First-principles data

At the r²SCAN level, B$_{6}$P$_{5}$As in Cm, no. 8 shows a volume of the unit cell (24 atoms) of 287.2 Å³.

According to r²SCAN, RuTaO4 in I41md has a volume of the unit cell (Z = 4) of 269.0 Å³.